First-principles data

HSE06 + SOC run on cubic barium zirconate (space group Pm-3m), holes in the valence band finished: (S²σ/τ)_max at room temperature = 35 ×10¹⁰ W/(m K² s), (S²σ/τ)_max at T = 600 K = 68 ×10¹⁰ W/(m K² s), (S²σ/τ)_max at T = 900 K = 92 ×10¹⁰ W/(m K² s)